Computed values

IrNiRhSc [No. 47]
functional: r²SCAN
conventional cell volume: 56.44 Å³
number of formula units Z: 1
volume per atom: 14.11 Å³

Cd2F6Ni2O [No. 227]
functional: PBE+U
unit cell volume: 1118 Å³
number of formula units Z: 8
volume per atom: 12.70 Å³

C22H18B2 [No. 14]
functional: r2SCAN+D3(BJ)
remark: doubtful: the cell isn't fully relaxed
unit cell volume: 753.6 Å³
number of formula units Z: 2

Mg3S2Se [Immm]
functional: LDA
volume of the conventional unit cell (12 atoms): 218.6 Å³

ordered In0.5Al0.5Sb [No. 156]
functional: rVV10
unit cell volume: 133.9 Å³
number of atoms in the cell: 4

beta-cristobalite silicon dioxide [No. 122]
functional: SevenNet-0+D3(BJ) (machine-learned potential)
unit cell volume: 177.5 Å³
number of formula units Z: 4
volume per atom: 14.79 Å³

Pt2GeSi [Pmc21]
functional: GGA-PBE
cell volume V: 129.3 Å³
number of formula units Z: 2
volume per atom: 16.16 Å³

Co2CrNi2 [No. 12]
functional: r²SCAN
remark: doubtful
unit cell volume (Z = 2): 110.1 Å³

P3RbTh2 [No. 194]
functional: HSEsol
unit cell volume (12 atoms): 349.9 Å³

CuNiZr4 [No. 65]
functional: optPBE-vdW
cell volume: 230.1 Å³
number of atoms in the cell: 12

Al4AsPSb2 [No. 5]
functional: HSE06
cell volume: 402.7 Å³
number of formula units Z: 2

Ag6As2O6SeS [R3]
functional: r²SCAN
volume of the conventional unit cell (hexagonal axes): 840.9 Å³
number of formula units Z: 3

AuSn2In [P4/mmm]
functional: r²SCAN
cell volume V (Z = 1): 95.82 Å³

Y3N2 [R-3m]
functional: r2SCAN+rVV10
unit cell volume (hexagonal axes, Z = 3): 275.1 Å³
volume per atom: 18.34 Å³

calcium titanium oxide [No. 160]
functional: AM05
conventional cell volume (hexagonal axes, Z = 3): 173.2 Å³

MgRh3Al2 [P-3m1]
functional: r²SCAN
cell volume V (6 atoms): 81.36 Å³